At the r2SCAN+rVV10 level, ZnSnSb2 in I-42d shows a phonon contribution to the entropy (T = 50 K) of 28.8 J/(mol K), a phonon contribution to the entropy (T = 100 K) of 68.8 J/(mol K), a phonon contribution to the entropy (T = 200 K) of 127.2 J/(mol K), a phonon contribution to the entropy (T = 298 K) of 164.8 J/(mol K), a phonon contribution to the entropy (T = 600 K) of 233.2 J/(mol K) and a phonon contribution to the entropy (T = 1000 K) of 283.6 J/(mol K).
According to r2SCAN meta-GGA, IrAlSr2O6 in Fm-3m, #225 has an E_hull of 0.0 meV/atom, a cohesion energy of 5.61 eV per atom, a total density of states (TDOS) at E_F of 0.28 per eV per atom, an unrenormalised electronic heat capacity coefficient of 6.5 mJ/(mol K²), a density of 7.11 g/cm3 and a formation energy with SOC of -2.488 eV per atom.
At the r2SCAN meta-GGA level, PdNi3Ca2Ge4 in P-4m2, #115 shows an E_hull of 29 meV/atom, a cohesion energy of 4.35 eV per atom, a total density of states (TDOS) at E_F of 0.52 per eV per atom, an unrenormalised electronic heat capacity coefficient of 12.2 mJ/(mol K²) and a density of 6.51 g/cm3.
According to r2SCAN meta-GGA, GaCrTiC in P63mc, #186 has an E_hull of 80 meV/atom, a cohesion energy of 5.13 eV per atom, a total density of states (TDOS) at E_F of 0.35 per eV per atom, an unrenormalised electronic heat capacity coefficient of 3.28 mJ/(mol K²) and a density of 6.06 g/cm3.
According to r2SCAN meta-GGA, TiGeSi in Cmcm, #63 has an E_hull of 56 meV/atom, a cohesion energy of 4.89 eV per atom, a total density of states (TDOS) at E_F of 0.23 per eV per atom, an unrenormalised electronic heat capacity coefficient of 1.62 mJ/(mol K²) and a density of 5.43 g/cm3.
At the r2SCAN meta-GGA level, ScY3O6 in Cmc21, #36 shows a C_v(50 K) of 24 J/(mol K), a C_v(100 K) of 78 J/(mol K), a C_v(200 K) of 159 J/(mol K), a C_v(298 K) of 198 J/(mol K), a C_v(600 K) of 234 J/(mol K) and a C_v(1000 K) of 244 J/(mol K).
According to r2SCAN+U, scheelite-type CrErO4 has a phonon contribution to the entropy (T = 50 K) of 7.2 J/(mol K), a phonon contribution to the entropy (T = 100 K) of 28.2 J/(mol K), a phonon contribution to the entropy (T = 200 K) of 75.6 J/(mol K), a phonon contribution to the entropy (T = 298 K) of 115.2 J/(mol K), a phonon contribution to the entropy (T = 600 K) of 203.4 J/(mol K) and a phonon contribution to the entropy (T = 1000 K) of 275.4 J/(mol K).
At the PBEsol+DMFT level, Al3Co2 in I4/mmm, #139 shows a γ of 19.145 mJ/(mol K²).
According to r2SCAN meta-GGA, Pd5Se8 in F-43m has a phonon contribution to the entropy (T = 50 K) of 53 J/(mol K), a phonon contribution to the entropy (T = 100 K) of 162 J/(mol K), a phonon contribution to the entropy (T = 200 K) of 339 J/(mol K), a phonon contribution to the entropy (T = 298 K) of 459 J/(mol K), a phonon contribution to the entropy (T = 600 K) of 680 J/(mol K) and a phonon contribution to the entropy (T = 1000 K) of 844 J/(mol K).
According to PBEsol+DMFT, Ti5C3P2 in R-3m, #166 has a γ of 13.80 mJ/(mol K²).
At the r2SCAN+rVV10 level, Sn2Bi2Se5 in P-3m1, #164 shows a C_v(50 K) of 125.1 J/(mol K), a C_v(100 K) of 189.0 J/(mol K), a C_v(200 K) of 214.2 J/(mol K), a C_v(298 K) of 219.6 J/(mol K), a C_v(600 K) of 223.2 J/(mol K) and a C_v(1000 K) of 224.1 J/(mol K).
At the r2SCAN meta-GGA level, Ir5NbTi6 in Cmmm, #65 shows an E_hull of 10 meV/atom, a cohesion energy of 6.70 eV per atom, a total density of states (TDOS) at E_F of 0.49 per eV per atom, an unrenormalised electronic heat capacity coefficient of 13.8 mJ/(mol K²), a density of 12.3 g/cm3 and a formation energy with SOC of -0.851 eV per atom.